Computed values

MnPd (space group Pm-3m, #221) was studied in OFR2, where its spin moment of Mn equals 3.83 μB. Experimentally, MnPd (CuAuI type, P4/mmm) has an ordered moment of 4.4 μB (for Mn, 298 K, neutron diffraction).